{"compound": "SbO(AsO4)", "space_group": "C2/c", "system": "holes", "method": "HSE06 with spin–orbit coupling", "Seebeck coefficient at 900 K and a carrier concentration of 1e+18 cm⁻³ [uV/K]": 840, "Seebeck coefficient at 900 K and a carrier concentration of 1e+19 cm⁻³ [uV/K]": 642, "Seebeck coefficient at 900 K and a carrier concentration of 1e+20 cm⁻³ [uV/K]": 444, "Seebeck coefficient at 900 K and a carrier concentration of 1e+21 cm⁻³ [uV/K]": 246}